Calculated properties

With r2SCAN+U+rVV10, we obtain for Mo2 Ni1 O7 [P-1] a unit-cell volume of 237.4 Å³ and a number of atoms in the cell of 20.
With DFT-PBEsol, we obtain for Ni1 O4 Y2 [I4/mmm] a unit cell volume of 161.8 Å³, a number of atoms in the cell of 14 and a volume per atom of 11.56 Å³.
Calculations on AlBO3 [P21/c] with DFT-r2SCAN yield a cell volume V of 308.8 Å³ and a number of atoms in the cell of 40.
With GFN1-xTB (tight binding), we obtain for Mo1 S1 Se3 W1 [P3m1] a conventional cell volume (12 atoms) of 225.4 Å³.
With r2SCAN+U, we obtain for Cs1 Li1 O3 Pu1 [P2<sub>1</sub>/m] a unit cell volume of 216.7 Å³ and a number of atoms in the cell of 12.
With DFT-PBEsol, we obtain for Ga3 In3 La2 Y1 [Amm2] a conventional cell volume of 432.0 Å³, a number of atoms in the cell of 18 and a volume per atom of 24.00 Å³.
Calculations on BiSbSeTe2 [C2/m] with PBE+D3(BJ) yield a unit cell volume (20 atoms) of 615.1 Å³.
With DFT-r2SCAN, we obtain for Mg1 O4 Ru1 [P2/c] a volume of the conventional unit cell (12 atoms) of 127.7 Å³.
Calculations on Mg1 Sc2 Se1 [R-3m] with PET-OMat-S (machine-learned potential) yield a unit cell volume (hexagonal axes, 12 atoms) of 279.0 Å³.
Calculations on B4 Ba1 Ir4 [P4<sub>2</sub>/n] with DFT-r2SCAN yield a unit-cell volume of 241.9 Å³ and a number of formula units Z of 2.
Calculations on Cl5 Nb1 Rb2 Se1 [I4mm] with r2SCAN+D3(BJ) yield a cell volume of 508.2 Å³ and a number of atoms in the cell of 18.
Calculations on antiperovskite ZnCCo<sub>3</sub> with SevenNet-0 (machine-learned potential) yield a volume of the unit cell (5 atoms) of 52.28 Å³.
With DFT-r2SCAN, we obtain for Cd2 Pr1 [P6/mmm] a cell volume of 77.82 Å³ and a number of atoms in the cell of 3.
Calculations on As1 Cl9 [C2/c] with r2SCAN+D3 yield a unit-cell volume (Z = 4) of 1208 Å³.
Calculations on Rh1 Ti1 [Cmmm] with DFT-r2SCAN yield a conventional cell volume (Z = 8) of 235.8 Å³ and a volume per atom of 14.74 Å³.
With DFT-HSE06, we obtain for Sr2GaSbO6 [R-3] a volume of the conventional unit cell (hexagonal axes) of 364.8 Å³ and a number of formula units Z of 3.
With MACE-MPA-0 (machine-learned potential), we obtain for Mo1 Pd7 Rh1 [Fmm2] a volume of the unit cell of 548.5 Å³ and a number of atoms in the cell of 36.
With DFT-r2SCAN, we obtain for B6 Ni20 Ta3 [Fm-3m] a unit cell volume of 1155 Å³ and a number of formula units Z of 4.
Calculations on Be2 Te3 Zn1 [C2] with r2SCAN+rVV10 yield a conventional cell volume of 869.8 Å³ and a number of atoms in the cell of 36.
Calculations on Nb1 Pt1 Si1 [P6<sub>3</sub>mc] with r2SCAN+rVV10 yield a unit cell volume of 92.53 Å³ and a number of atoms in the cell of 6.
With HSE06+D3(BJ), we obtain for Ba1 Br4 Sr3 Te2 [Pm] a unit-cell volume (10 atoms) of 362.4 Å³.
Calculations on Au1 Cs1 Te1 [Pmma] with DFT-r2SCAN yield a unit-cell volume of 245.9 Å³, a number of formula units Z of 2 and a volume per atom of 40.98 Å³.
Calculations on As1 Ca1 Mg2 Sb1 [P3m1] with r2SCANh yield a unit cell volume (Z = 1) of 128.8 Å³ and a volume per atom of 25.75 Å³.
With r2SCAN+rVV10, we obtain for B3 Co1 V1 [Cmcm] a unit cell volume (Z = 4) of 153.4 Å³.
With vdW-DF3-opt2, we obtain for SnTe2 [P63/mmc] a volume of the unit cell of 188.0 Å³, a number of formula units Z of 2 and a volume per atom of 31.34 Å³.
With DFT-r2SCAN, we obtain for Au1 K3 S2 [R-3c] a unit cell volume (hexagonal axes) of 1137 Å³ and a number of formula units Z of 6.
With SevenNet-0 (machine-learned potential), we obtain for CoGe [P63/mmc] (remark: doubtful: it relaxed to a cell whose proportions differ from the given one's by over 8%) a unit cell volume of 54.73 Å³, a number of formula units Z of 2 and a volume per atom of 13.68 Å³.
Calculations on Sc3Hf2ZrNi6 [C2/m] with DFT-PBEsol yield a cell volume of 370.5 Å³, a number of atoms in the cell of 24 and a volume per atom of 15.44 Å³.
Calculations on F6 Rb1 Sb1 [P6<sub>3</sub>mc] with DFT-PBE yield a unit cell volume (Z = 2) of 533.9 Å³.
Calculations on Mg1 N1 O1 Y1 [P4/mmm] with WC yield a unit-cell volume of 50.02 Å³ and a number of atoms in the cell of 4.
Calculations on Ba1 Fe1 La1 O6 Ti1 [F-43m] with MACE-MPA-0 (machine-learned potential) yield a volume of the unit cell (Z = 4) of 512.2 Å³.
Calculations on Co5Si [P-3m1] with DFT-PBEsol yield a volume of the unit cell of 62.54 Å³ and a number of atoms in the cell of 6.